Simulation summary

## cubic ordered Ga₀.₈₇₅Al₀.₁₂₅As (F-43m)
r2SCAN results
specific heat capacity at 300 K: 0.332 J/(g K)